First-principles data

At the r2SCAN+rVV10 level, iron selenide (Fm-3m, No. 225) (remark: not the ground state; doubtful) shows a unit cell volume (Z = 4) of 142.5 Å³ and a volume per atom of 17.82 Å³.
At the r²SCAN level, Rh3Be4 (R-3, No. 148) shows a unit cell volume (hexagonal axes, 42 atoms) of 429.7 Å³.
According to r2SCAN0, inverse spinel CuFe2O4 (Imma) has a unit cell volume (28 atoms) of 290.9 Å³ and a volume per atom of 10.39 Å³.
At the GGA-PBE level, NdRu3Si2 (P6/mmm, No. 191) shows a unit cell volume of 100.6 Å³ and a number of formula units Z of 1.
According to GGA-PBEsol, Y4AuAl3 (Pmm2) has a unit cell volume of 189.3 Å³ and a number of formula units Z of 1.
According to r²SCAN, hexagonal potassium antimonide has a unit cell volume of 344.4 Å³ and a number of formula units Z of 2.
According to r2SCAN+rVV10, Sb2As3Se9 (P21/c) has a unit cell volume (Z = 4) of 1581 Å³.
At the PET-OMat-S (machine-learned potential) level, Sn2Pb6Se5Te2S (Pm, No. 6) shows a unit cell volume (16 atoms) of 497.1 Å³.
According to GGA-PBE, WMo4 (R-3m, No. 166) has a unit cell volume (hexagonal axes) of 246.0 Å³ and a number of atoms in the cell of 15.
According to optPBE-vdW, 15R-zinc sulfide has a unit cell volume (hexagonal axes) of 613.0 Å³ and a number of atoms in the cell of 30.
At the r2SCAN+D3(BJ) level, NaH2I (P21/m, No. 11) shows a unit cell volume of 185.1 Å³ and a number of formula units Z of 2.
At the HSE level, In2GaN3 (P3m1, No. 156) shows a unit cell volume (Z = 1) of 84.55 Å³.